Calculated properties

| Compound | Theory | Remark | Total thermal conductivity (300 K) [W m-1 K-1] | Electronic part of the thermal conductivity (κel) at 300 K [W m-1 K-1] | Lattice thermal conductivity at 300 K [W m-1 K-1] |
|---|---|---|---|---|---|
| amorphous Ca-Al (40 at.% Al, balance Ca) | r²SCAN | a learned potential made the glass; this method failed its lab check | 3.58 | 3.16 | 0.42 |